Calculated properties

1. AlSeCl (space group C2/m): r2SCAN+rVV10 Al 3p PDOS per atom integrated over occupied states 1.6, Se 4p PDOS per atom integrated over occupied states 4.5, normalized first moment of the occupied Se 4p projected density of states about the VBM -1.85 eV, Cl 3p PDOS per atom integrated over occupied states 5.5, normalized first moment of the occupied Cl 3p projected density of states about the VBM -2.18 eV
2. In2SnS4 (space group Cmcm): r2SCAN meta-GGA S 3p PDOS per atom integrated over occupied states 4.7, normalized first moment of the occupied S 3p projected density of states about the VBM -2.91 eV
3. Cs2Sn(IO3)6 (space group R-3): r2SCAN meta-GGA Cs 5p PDOS per atom integrated over occupied states 6.0, normalized first moment of the occupied Cs 5p projected density of states about the VBM -5.32 eV, Sn 5s PDOS per atom integrated over occupied states 0.6, normalized first moment of the occupied Sn 5s projected density of states about the VBM -7.22 eV, Sn 5p PDOS per atom integrated over occupied states 0.9, normalized first moment of the occupied Sn 5p projected density of states about the VBM -4.72 eV
4. Ti3TaGa2N2 (space group P3m1): r2SCAN meta-GGA Ti 3d PDOS per atom integrated over occupied states 2.7, centre of gravity of the occupied Ti 3d states with respect to the Fermi energy -2.71 eV, Ta 5d PDOS per atom integrated over occupied states 3.7, centre of gravity of the occupied Ta 5d states with respect to the Fermi energy -3.51 eV, Ga 4s PDOS per atom integrated over occupied states 1.2, centre of gravity of the occupied Ga 4s states with respect to the Fermi energy -6.59 eV
5. monoclinic Cr3Li2N6Pa (space group C2/m, No. 12): r2SCAN meta-GGA Cr 3d PDOS per atom integrated over occupied states 4.3, centre of gravity of the occupied Cr 3d states with respect to the Fermi energy -2.63 eV, Pa 6d PDOS per atom integrated over occupied states 2.0, centre of gravity of the occupied Pa 6d states with respect to the Fermi energy -4.14 eV, Pa 5f PDOS per atom integrated over occupied states 1.7, centre of gravity of the occupied Pa 5f states with respect to the Fermi energy -2.26 eV
6. tetragonal K2O4RbV (space group I-42m, No. 121): r2SCAN meta-GGA O 2p PDOS per atom integrated over occupied states 5.0, normalized first moment of the occupied O 2p projected density of states about the VBM -1.33 eV
7. orthorhombic Ge2Pt3Sc2 (space group Pbam, No. 55): r2SCAN meta-GGA Ge 4p PDOS per atom integrated over occupied states 3.1, centre of gravity of the occupied Ge 4p states with respect to the Fermi energy -4.32 eV
8. CuAlW2O8 (space group P2/c): r2SCAN meta-GGA O 2p PDOS per atom integrated over occupied states 4.9, normalized first moment of the occupied O 2p projected density of states about the VBM -5.54 eV
9. triclinic C12H30Cl2N2NiO6 (space group P-1, No. 2): r2SCAN+rVV10 C 2p PDOS per atom integrated over occupied states 2.8, normalized first moment of the occupied C 2p projected density of states about the VBM -5.90 eV, O 2p PDOS per atom integrated over occupied states 4.7, normalized first moment of the occupied O 2p projected density of states about the VBM -4.95 eV, Cl 3p PDOS per atom integrated over occupied states 5.6, normalized first moment of the occupied Cl 3p projected density of states about the VBM -1.92 eV
10. monoclinic K3O6Ra2U (space group C2/m, No. 12): r2SCAN+U O 2p PDOS per atom integrated over occupied states 5.1, normalized first moment of the occupied O 2p projected density of states about the VBM -2.46 eV
11. Sr3Ni2In3 (space group C2/m): r2SCAN meta-GGA Ni 3d PDOS per atom integrated over occupied states 9.0, centre of gravity of the occupied Ni 3d states with respect to the Fermi energy -1.57 eV, In 5s PDOS per atom integrated over occupied states 1.6, centre of gravity of the occupied In 5s states with respect to the Fermi energy -5.39 eV, In 5p PDOS per atom integrated over occupied states 2.7, centre of gravity of the occupied In 5p states with respect to the Fermi energy -1.68 eV
12. HfZr6Nb (space group Amm2): r2SCAN meta-GGA Hf 5d PDOS per atom integrated over occupied states 2.9, centre of gravity of the occupied Hf 5d states with respect to the Fermi energy -1.44 eV, Zr 4d PDOS per atom integrated over occupied states 3.1, centre of gravity of the occupied Zr 4d states with respect to the Fermi energy -1.48 eV, Nb 4d PDOS per atom integrated over occupied states 4.4, centre of gravity of the occupied Nb 4d states with respect to the Fermi energy -1.41 eV